Simulation summary

Mg3Al2SiO8 [Cm], +0.5% biaxial strain in the (010) plane; DFT-HSE06; calculated band-gap energy: 5.30 eV
corundum Al2O3, oxygen-vacancy-assisted migration of oxygen-site sulfur, neutral; DFT-HSE06 (remark: At the highest saddle the closed shell isn't the lowest electronic state); energy barrier for migration within the (0 0 1) plane: 4.98 eV; energy at the top of the highest solute-atom jump: 4.79 eV